tetragonal Rh5Mn (#123) was studied in PBEsol, where its conventional cell volume (6 atoms) equals 78.29 Å³.

Within r2SCAN, triclinic Ca8Nb7O19(AsO7)(O2)3 (#1) is found to have a unit cell volume (Z = 1) of 666.7 Å³.

Fr6H2Br3Cl (Cm) was studied in HSE06, where its cell volume equals 1103 Å³ and its number of atoms in the cell equals 24.

orthorhombic Ca2TiO4 (#61) was studied in r2SCAN, where its unit-cell volume (Z = 4) equals 346.9 Å³ and its volume per atom equals 12.39 Å³.

Within WC, tetragonal BaAg2Ga2 (#139) is found to have a unit-cell volume (Z = 2) of 228.8 Å³ and a volume per atom of 22.88 Å³.

Within PBE, orthorhombic InSn (#67) is found to have a volume of the unit cell of 223.6 Å³ and a number of formula units Z of 4.

WMoRuCo5 (C2) was studied in r2SCAN, where its unit cell volume equals 562.5 Å³, its number of atoms in the cell equals 48 and its volume per atom equals 11.72 Å³.

Within PET-OMat-S (machine-learned potential), cubic Mg4Nb4FeRu3Ni4 (#215) is found to have a unit cell volume (16 atoms) of 235.2 Å³.

tetragonal HfTiNbGe (#99) was studied in r2SCAN, where its unit cell volume (Z = 1) equals 70.74 Å³.

Within PBE, BaSr (Pm-3m) is found to have a volume of the conventional unit cell of 117.9 Å³, a number of formula units Z of 1 and a volume per atom of 58.94 Å³.

monoclinic MgZnSiO4 (#12) was studied in PBE, where its unit cell volume equals 305.7 Å³ and its number of atoms in the cell equals 28.

Within PBEsol, CsCl-type YCu is found to have a unit cell volume of 40.17 Å³, a number of atoms in the cell of 2 and a volume per atom of 20.08 Å³.

Within r2SCAN, tetragonal Fe2Pt3Ni (#123) is found to have a cell volume V (Z = 1) of 81.84 Å³ and a volume per atom of 13.64 Å³.

Within r2SCAN, NaCa4B3N6 (Im-3m) is found to have a conventional cell volume of 377.8 Å³, a number of formula units Z of 2 and a volume per atom of 13.49 Å³.

Au2GeSb (R-3m) was studied in PBEsol, where its unit-cell volume (hexagonal axes) equals 247.5 Å³ and its number of formula units Z equals 3.

B2 ScMg (#221) was studied in r2SCAN, where its unit cell volume equals 46.58 Å³, its number of atoms in the cell equals 2 and its volume per atom equals 23.29 Å³.

monoclinic Mg2Zn2CdO5 (#8) was studied in MACE-MPA-0 (machine-learned potential), where its unit-cell volume equals 262.1 Å³, its number of formula units Z equals 2 and its volume per atom equals 13.11 Å³.

cubic OsIrP (#216) was studied in r2SCAN, where its unit cell volume (Z = 4) equals 170.9 Å³ and its volume per atom equals 14.24 Å³.

trigonal Si4GeSn3 (#156) was studied in N12, where its unit-cell volume equals 200.4 Å³ and its number of formula units Z equals 1.

orthorhombic Cu4ZnCdAl2Te8 (#38) was studied in SevenNet-0 (machine-learned potential), where its unit cell volume (32 atoms) equals 917.5 Å³.

Within r2SCAN, tetragonal CuBO2 (#122) is found to have a unit cell volume (Z = 4) of 128.3 Å³.

orthorhombic Pb2AlNbO6 (#38) was studied in PBEsol, where its volume of the unit cell (Z = 2) equals 242.7 Å³.

Within SevenNet-l3i5 (machine-learned potential), tetragonal In2O2Te (#139) is found to have a unit-cell volume of 173.6 Å³ and a number of atoms in the cell of 10.

monoclinic C18H14N2 (#7) was studied in r2SCAN+rVV10, where its conventional cell volume equals 652.1 Å³ and its number of formula units Z equals 2.

cubic Heusler Ni2MnGa was studied in PBEsol, where its unit cell volume equals 186.2 Å³ and its number of atoms in the cell equals 16.

Within SG4, rhombohedral In2Ga2P3Bi (#160) is found to have a cell volume V (hexagonal axes) of 608.3 Å³ and a number of atoms in the cell of 24.

Within AM05, monoclinic Li2BaSiSTeSe2 (#8) is found to have a unit cell volume (16 atoms) of 414.6 Å³.

Within PET-OMat-S (machine-learned potential), CsAgC2 (P4/mmm) is found to have a conventional cell volume (Z = 1) of 127.6 Å³.

Within SG4, Sc6Si2GeSe3 (C2/m) is found to have a unit cell volume of 476.1 Å³ and a number of atoms in the cell of 24.

Within r2SCAN+rVV10, KSb (P212121) is found to have a unit cell volume of 608.8 Å³ and a number of atoms in the cell of 16.

Within r2SCAN+rVV10, orthorhombic Sc4GeCl6 (#55) is found to have a cell volume (22 atoms) of 561.9 Å³ and a volume per atom of 25.54 Å³.

Within HSE06, SrAgI3Br3 (P1) is found to have a volume of the conventional unit cell (Z = 1) of 353.0 Å³.